{"compound": "Zr4CoPd", "space_group": "P4/mcc", "method": "r²SCAN", "mean Bader charge (Zr) [e]": 0.84, "mean Bader charge (Co) [e]": -1.85, "mean Bader charge (Pd) [e]": -1.52}
{"compound": "SrAcVO4", "space_group": "I4mm", "method": "r2SCAN+U", "mean Bader charge (Sr) [e]": 1.58, "mean Bader charge (Ac) [e]": 2.21, "mean Bader charge (V) [e]": 1.91, "mean Bader charge (O) [e]": -1.43}
{"compound": "YZr2Cu", "space_group": "P4mm", "method": "r²SCAN", "mean Bader charge (Y) [e]": 1.17, "mean Bader charge (Cu) [e]": -1.46}
{"compound": "InV2O5", "space_group": "Cmcm", "method": "r2SCAN+U", "mean Bader charge (In) [e]": 1.97, "mean Bader charge (V) [e]": 2.09, "mean Bader charge (O) [e]": -1.23}
{"compound": "La2Bi", "space_group": "I4/mmm", "method": "r2SCAN+rVV10", "mean Bader charge (La) [e]": 0.88, "mean Bader charge (Bi) [e]": -1.77}
{"compound": "Pd3Au4Bi", "space_group": "I4/mmm", "method": "r²SCAN", "mean Bader charge (Pd) [e]": 0.00, "mean Bader charge (Au) [e]": -0.18, "mean Bader charge (Bi) [e]": 0.73}
{"compound": "BaMg3Pd", "space_group": "Pm-3m", "method": "r²SCAN", "mean Bader charge (Ba) [e]": 0.96, "mean Bader charge (Mg) [e]": 1.10, "mean Bader charge (Pd) [e]": -4.25}
{"compound": "LaSc5In3", "space_group": "P-62m", "method": "r²SCAN", "mean Bader charge (La) [e]": 0.53, "mean Bader charge (Sc) [e]": 1.25, "mean Bader charge (In) [e]": -2.26}
{"compound": "Rb2YbTe2", "space_group": "Ibam", "method": "r2SCAN+rVV10", "mean Bader charge (Rb) [e]": 0.78, "mean Bader charge (Yb) [e]": 1.33, "mean Bader charge (Te) [e]": -1.45}
{"compound": "RaPb(BO3)2", "space_group": "R-3", "method": "r²SCAN", "mean Bader charge (Ra) [e]": 1.73, "mean Bader charge (Pb) [e]": 2.27, "mean Bader charge (B) [e]": 2.41, "mean Bader charge (O) [e]": -1.47}
{"compound": "Ba4RhTi3O12", "space_group": "P3m1", "method": "r²SCAN", "mean Bader charge (Ba) [e]": 1.60, "mean Bader charge (Rh) [e]": 1.55, "mean Bader charge (Ti) [e]": 2.29, "mean Bader charge (O) [e]": -1.24}
{"compound": "VSbTe4", "space_group": "C2/m", "method": "r2SCAN+rVV10", "mean Bader charge (V) [e]": 1.16, "mean Bader charge (Sb) [e]": 0.59, "mean Bader charge (Te) [e]": -0.44}